Compound & Symmetry & Theory & Al 3p PDOS at E$_{F}$ (states/eV/Al atom) & Sb 5s PDOS at E$_{F}$ (states/eV/Sb atom) & Sb 5p PDOS at E$_{F}$ (states/eV/Sb atom) \\
\hline
Rb$_{2}$Al$_{2}$Sb$_{3}$ & C2/m & r²SCAN+rVV10 & 0.15 & 0.031 & 0.21 \\